Simulation summary

With PBEsol+DMFT, we obtain for MnRh2Al4 [R-3m] a largest lasting moment of a d shell in the paramagnet of 2.989 μB and a largest instantaneous moment of a d shell of 3.234 μB. Calculations on Mn<sub>4</sub>GaAl<sub>5</sub> [#12] with PBEsol+DMFT yield a largest lasting moment of a d shell in the paramagnet of 2.650 μB and a largest instantaneous moment of a d shell of 3.020 μB. Calculations on a neutral nitrogen-site vacancy (v<sub>N</sub>) (next to 6 V) in Zr<sub>4</sub>V<sub>2</sub>C<sub>3</sub>N<sub>3</sub> [#156] (36-atom supercell) with PBEsol+DMFT yield a largest lasting moment of a d shell in the paramagnet of 1.393 μB and a largest instantaneous moment of a d shell of 2.155 μB. With PBEsol+DMFT, we obtain for B2 CoFe [#221] (+3% equibiaxial strain in (110)) a largest lasting moment of a d shell in the paramagnet of 2.376 μB and a largest instantaneous moment of a d shell of 2.657 μB. With PBEsol+DMFT, we obtain for the (001) surface of Fe5C2 [C2/c] (9.7 Å film) a largest lasting moment of a d shell in the paramagnet of 2.307 μB and a largest instantaneous moment of a d shell of 2.638 μB. Calculations on Ti<sub>2</sub>Ta<sub>2</sub>C<sub>3</sub> [#12] with PBEsol+DMFT yield a largest lasting moment of a d shell in the paramagnet of 0.077 μB, a largest instantaneous moment of a d shell of 1.535 μB and a mass enhancement of the quasiparticles of 1.066. Calculations on a neutral Zr-on-V antisite in Zr2VAl3 [R-3m] (24-atom cell) with PBEsol+DMFT yield a largest lasting moment of a d shell in the paramagnet of 0.723 μB and a largest instantaneous moment of a d shell of 2.061 μB. Calculations on Au<sub>5</sub>NiBi [#123] with PBEsol+DMFT yield a largest lasting moment of a d shell in the paramagnet of 0.652 μB and a largest instantaneous moment of a d shell of 1.030 μB.